formula; symmetry; functional; remark; result
MgVO3; Pm-3m; PBE; -; "unit cell volume 52.56 Å³; number of formula units Z 1"
monoclinic Cs1 Sc1 Te2; C2/c; HSE06; -; "unit cell volume 755.5 Å³; number of formula units Z 4; volume per atom 47.22 Å³"
rhombohedral Ag4 Ni3 Rh1; R3m; PET-OMat-S (machine-learned potential); -; "unit cell volume (hexagonal axes) 352.0 Å³; number of atoms in the cell 24"
monoclinic Br6 I3 K1 Rb2; C2/m; r2SCAN; -; unit cell volume (24 atoms) 906.0 Å³
orthorhombic Cu1 In1 S2 Se1 Zr1; Cmcm; r2SCAN; -; "unit cell volume 536.2 Å³; number of formula units Z 4"
rhombohedral Cd1 Se2 Sr1; R-3m; r²SCANh; -; unit cell volume (hexagonal axes, Z = 3) 318.7 Å³
orthorhombic O5 Ti1 W1; Pmn21; SevenNet-l3i5 (machine-learned potential); -; "unit cell volume 190.2 Å³; number of formula units Z 2"
TlKS; Pnma; r2SCAN; -; "unit cell volume 365.9 Å³; number of atoms in the cell 12"
tetragonal Ni1 P1 Ta4; I422; r2SCAN; -; "unit cell volume 184.8 Å³; number of atoms in the cell 12"
trigonal In13 N3; P3m1; r²SCAN+rVV10; -; "unit cell volume 356.3 Å³; number of atoms in the cell 16"
rhombohedral Cd3 Hg2 Te7 Zn2; R3m; r2SCAN; -; "unit cell volume (hexagonal axes) 1402 Å³; number of atoms in the cell 42"
tetragonal Cu2 Fe4 Ni3 Pt3; I4/mmm; SevenNet-0 (machine-learned potential); doubtful: it relaxed to a cell whose proportions differ from the given one's by over 8%; "unit cell volume (24 atoms) 305.7 Å³; volume per atom 12.74 Å³"
Ba3WO6; Fm-3m; r2SCAN; -; unit cell volume (Z = 4) 693.6 Å³
orthorhombic Au2 Ga1 Mg2; Immm; PET-MAD-S 1.6 (machine-learned potential); -; unit cell volume (10 atoms) 188.0 Å³
trigonal Al4 C1 N3 Ti8; P-3m1; PBEsol; -; "unit cell volume 209.1 Å³; number of atoms in the cell 16"
monoclinic Al1 In4 P3 Sb2; Cm; PET-OMAD-S (machine-learned potential); -; "unit cell volume 551.0 Å³; number of atoms in the cell 20; volume per atom 27.55 Å³"
trigonal Br6 Ca2 Mg1; P-31m; r²SCAN+rVV10; -; unit cell volume (Z = 1) 273.8 Å³
rhombohedral F3 Pb1 Rb1; R3c; r2SCAN; -; unit cell volume (hexagonal axes, 30 atoms) 615.9 Å³
orthorhombic Nb1 Ta3; Cmmm; SevenNet-l3i5 (machine-learned potential); -; "unit cell volume 146.9 Å³; number of formula units Z 2; volume per atom 18.36 Å³"
cubic Au1 Mg1 Pd1 Zr1; F-43m; MS-PBEl; -; "unit cell volume (Z = 4) 287.7 Å³; volume per atom 17.98 Å³"
Cd3P2; Pn-3m; PBE+D3; -; "unit cell volume (Z = 2) 239.8 Å³; volume per atom 23.98 Å³"
orthorhombic Ag2 Ge1 S2 Te2 Zn1; Fmm2; r²SCAN+SOC; -; "unit cell volume 826.3 Å³; number of atoms in the cell 32"
tetragonal S1 Se1 Si1; P4/mbm; r2SCAN; -; "unit cell volume 236.5 Å³; number of formula units Z 4; volume per atom 19.71 Å³"
trigonal Mo4 S5 Se3; P3m1; HSE06+D3(BJ); -; "unit cell volume 209.0 Å³; number of formula units Z 1"
cubic Hf3 Mo1 N6; Ia-3; r2SCAN; -; unit cell volume (Z = 8) 973.6 Å³
orthorhombic Au2 Li1 Si1; Pnma; r2SCAN; -; "unit cell volume 274.6 Å³; number of formula units Z 4"
orthorhombic Li1 O5 P1 Tc1; Cmme; r2SCAN; -; "unit cell volume (32 atoms) 338.6 Å³; volume per atom 10.58 Å³"
rhombohedral I3 Sn1; R-3; HSE06+D3; -; "unit cell volume (hexagonal axes, Z = 6) 1259 Å³; volume per atom 52.46 Å³"
orthorhombic Cu1 Hf2 La1 N4; Cmcm; r2SCAN; -; "unit cell volume (Z = 4) 405.4 Å³; volume per atom 12.67 Å³"
orthorhombic Nb1 Si4 Ta1 Zr2; Pmmm; PBEsol; -; "unit cell volume 131.6 Å³; number of atoms in the cell 8"
orthorhombic As1 Cu3 Se4; Fmm2; r2SCAN; -; "unit cell volume (32 atoms) 685.3 Å³; volume per atom 21.41 Å³"
orthorhombic Lu1 Pt1; Cmcm; PBE; -; "unit cell volume 170.0 Å³; number of atoms in the cell 8"